{"compound": "H in W with 5 ppm vacancies at 475 °C", "method": "PBE with harmonic solubility and trapping", "log10 of the apparent Sieverts' constant in mol/(m³ Pa^½)": -3.17}